Simulation summary

BaSiO3 in P-1 by G₀W₀@r2SCAN, before the exciton → calculated fundamental gap from G0W0 without electron–hole interaction 7.15 eV